Calculated properties

Formula & Symmetry & Functional & Result \\
\hline
orthorhombic Y$_{2}$RuSn$_{2}$ & Ibam, #72 & r2SCAN meta-GGA & field gradient Vzz (Y) -3.48 ×10²¹ V/m²; field gradient's asymmetry (Y) 0.89; field gradient Vzz (Ru) 6.31 ×10²¹ V/m²; field gradient's asymmetry (Ru) 0.67; quadrupole coupling size (Ru) 70.2 MHz; highest NQR line (Ru) 19.6 MHz \\
orthorhombic SrSn$_{4}$ & Imma, #74 & r2SCAN meta-GGA & field gradient Vzz (Sr) 1.91 ×10²¹ V/m²; field gradient's asymmetry (Sr) 0.29; quadrupole coupling size (Sr) 14.1 MHz; highest NQR line (Sr) 2.33 MHz \\
monoclinic Y$_{2}$CoZn$_{2}$ & C2/m, #12 & r2SCAN meta-GGA & field gradient Vzz (Co) 3.31 ×10²¹ V/m²; field gradient's asymmetry (Co) 0.48; quadrupole coupling size (Co) 33.6 MHz; highest NQR line (Co) 7.04 MHz \\
monoclinic Ca$_{2}$Au$_{7}$Sn$_{2}$ & C2/m, #12 & r2SCAN meta-GGA & field gradient Vzz (Ca) 3.31 ×10²¹ V/m²; field gradient's asymmetry (Ca) 0.37; quadrupole coupling size (Ca) 3.27 MHz; highest NQR line (Ca) 0.690 MHz; field gradient Vzz (Sn) 22.2 ×10²¹ V/m²; field gradient's asymmetry (Sn) 0.11 \\
monoclinic Hf$_{4}$AgSi$_{4}$ & C2/m, #12 & r2SCAN meta-GGA & field gradient Vzz (Ag) -4.17 ×10²¹ V/m²; field gradient's asymmetry (Ag) 0.24 \\
Bi$_2$NaSe$_6$U & R3 & r2SCAN+rVV10 & field gradient Vzz (Na) 0.198 ×10²¹ V/m²; field gradient's asymmetry (Na) 0.00; quadrupole coupling size (Na) 0.499 MHz; highest NQR line (Na) 0.250 MHz \\
monoclinic HfZrTiPd$_{4}$As$_{4}$ & Pm, #6 & r2SCAN meta-GGA & field gradient Vzz (Hf) 10.1 ×10²¹ V/m²; field gradient's asymmetry (Hf) 0.79; quadrupole coupling size (Hf) 822 MHz; highest NQR line (Hf) 164 MHz; field gradient Vzz (Zr) -3.14 ×10²¹ V/m²; field gradient's asymmetry (Zr) 0.03 \\
monoclinic ordered Cs$_{0.5}$K$_{0.5}$NO$_{3}$ & C2/c, #15 & r2SCAN meta-GGA & field gradient Vzz (Cs) -2.57 ×10²¹ V/m²; field gradient's asymmetry (Cs) 0.67; quadrupole coupling size (Cs) 0.213 MHz; highest NQR line (Cs) 0.043 MHz; field gradient Vzz (K) -0.81 ×10²¹ V/m²; field gradient's asymmetry (K) 0.59 \\
orthorhombic MgCuIn$_{2}$ & Cmcm, #63 & r2SCAN meta-GGA & field gradient Vzz (Mg) -1.20 ×10²¹ V/m²; field gradient's asymmetry (Mg) 0.93; quadrupole coupling size (Mg) 5.79 MHz; highest NQR line (Mg) 1.55 MHz; field gradient Vzz (Cu) -0.50 ×10²¹ V/m²; field gradient's asymmetry (Cu) 0.81 \\
FeNi2B & Pnma & r2SCAN meta-GGA & field gradient Vzz (B) -0.37 ×10²¹ V/m²; field gradient's asymmetry (B) 0.73; quadrupole coupling size (B) 0.362 MHz; highest NQR line (B) 0.196 MHz \\
tetragonal Ba$_{2}$Hg & I4/mmm, #139 & r2SCAN+rVV10 & field gradient Vzz (Ba) 0.78 ×10²¹ V/m²; field gradient's asymmetry (Ba) 0.00; quadrupole coupling size (Ba) 4.45 MHz; highest NQR line (Ba) 2.22 MHz \\
tetragonal KAgMnI$_{4}$ & I-4, #82 & r2SCAN+U+rVV10 & field gradient Vzz (K) 0.46 ×10²¹ V/m²; field gradient's asymmetry (K) 0.00; quadrupole coupling size (K) 0.678 MHz; highest NQR line (K) 0.339 MHz; field gradient Vzz (Ag) 2.11 ×10²¹ V/m²; field gradient's asymmetry (Ag) 0.00 \\